According to r2SCAN, Sr2Pt3Al5 [Ibam, orthorhombic] has a total DOS at the Fermi energy calculated with SOC of 0.39 per eV per atom. According to PBEsol, Pb substituting for Cu in Ba2AuCuAs2 [P-6m2] (1 in 4) has a DOS near E_F (about ±0.4 eV) of 0.282 states/eV per atom. According to r2SCAN, LiBaGdO3 [Cmcm, orthorhombic] has a ⟨q_Bader⟩(Li) of 0.86 e, a ⟨q_Bader⟩(Ba) of 1.54 e, a ⟨q_Bader⟩(Gd) of 2.05 e and a ⟨q_Bader⟩(O) of -1.48 e. At the r²SCAN+rVV10 level, ordered GeTe0.75Se0.25 [P2/c, monoclinic] shows a formation energy relative to the convex hull of 60 meV atom⁻¹, a cohesive energy E_c of 3.36 eV per atom, a calculated density of 6.04 g/cc and an energy of formation including the spin-orbit interaction of -0.046 eV per atom. Measurements on HfNiSn (F-43m) find a thermal conductivity of 6.7 W/(m K) (half-Heusler, 298 K). At the r2SCAN level, half-Heusler HfNiSn [F-43m] (temperature: 300) shows a lattice thermal conductivity along the most conductive direction at 300 K (BTE, r2SCAN) of 19.05 W/m·K, an isotropic average of the lattice thermal conductivity tensor at 300 K without isotopic disorder (phonon Boltzmann equation, r2SCAN meta-GGA) of 19.96 W/m·K, a four-phonon contribution to the total scattering rate of heat-carrying phonons at 300 K (BTE, r2SCAN) of 3.5 %, a MFP below which phonons contribute 50% of κ_lat at 300 K (r²SCAN, BTE) of 75.4 nm, a r2SCAN phonon thermal conductivity in the a direction at 300 K from Boltzmann transport theory of 19.05 W/m·K and a κ_ph(300 K) parallel to b from the Peierls–Boltzmann equation at the r²SCAN level of 19.05 W/m·K. According to r2SCAN, Y3LuB4 [Cm, monoclinic] (under biaxial strain of -1.6% in the (001) plane) has a wavenumber of the lowest-lying optical phonon at the Brillouin zone centre (negative if imaginary) of 111.0 cm-1. According to r2SCAN, NbV2Ga2 [C2/m, monoclinic] has a plasma frequency of 3.36 eV, a root-mean-square Fermi velocity of 3.65 ×10⁵ m/s, a ρ_0 × λ of 17.0 ×10⁻¹⁶ Ω m², a lowest Drude plasma frequency of 2.59 eV, a highest plasma frequency ω_p in any direction of 3.74 eV and a resistivity–mean free path product along the best axis of 14.1 ×10⁻¹⁶ Ω m². At the r2SCAN level, Ag2RhF6 [P21/c, monoclinic] shows a calculated density of 5.09 g/cc. According to PBEsol on HSE06 bands + SOC, AlBP2 [Pmn21, orthorhombic] ([001] axis strained uniaxially by +1.6%) has a spherically averaged electron mobility μ_n (300 K) of 184.7 cm²/(V s), an electron mobility parallel to the applied stress at 300 K of 67.72 cm²/(V s), an average electron mobility perpendicular to the stress at 300 K of 243.2 cm²/(V s), a directionally averaged hole mobility at 300 K of 293.6 cm²/(V s), a hole mobility along the stress direction at 300 K of 135.1 cm²/(V s) and a mean hole mobility transverse to the applied stress at 300 K of 372.9 cm²/(V s). At the DD-RSH-CAM level, interstitial Ta (Ta(i)) in Bi7Ta3O18 [P1, triclinic] shows a (5+/2+) transition level above the valence band of 3.29 eV, a (5+/2+) transition level below the conduction band of 0.92 eV, a (2+/+) double donor level above the valence band of 3.43 eV and a (2+/+) double donor level below the conduction band of 0.78 eV. At the r2SCAN level, La3Tl [Pm-3m, cubic] shows an interband part of Im ε(ω) at a photon energy of 3 eV of 8.5 and an interband part of Im ε(ω) at a photon energy of 5 eV of 7.2. At the HSE06 level, Ga2Al2PBi3 [R3m] shows a DOS near E_F (about ±0.2 eV) of 0.052 states/eV per atom. According to r2SCAN, the (001) surface of TlHfS2Cl [P21/m] (8.4 Å film) has a surface EA of 4.47 eV. At the HSE06 level, the Al–Y complex (Al(Hf)–Y(Hf)) in ordered Hf0.5Zr0.5O2 [Pc, monoclinic] (ordered alloy phase) (remark: the host may rearrange around Al_Hf–Y_Hf(0)) shows a spin magnetic moment in the 0 charge state of 0 Bohr magnetons. At the r2SCAN level, Y2Cu2O2SeS [P4mm] shows a K_0 of 95 GPa. At the r2SCAN level, half-Heusler TiFeSb shows an electron occupation of the 3d subshell per titanium atom of 2.9, a centroid of the occupied Ti 3d PDOS (E_F = 0) of -1.70 eV, an electron occupation of the 3d subshell per iron atom of 6.9, a centroid of the occupied Fe 3d PDOS (E_F = 0) of -2.26 eV, an electron occupation of the 5s subshell per antimony atom of 1.6 and a centroid of the occupied Sb 5s PDOS (E_F = 0) of -10.35 eV.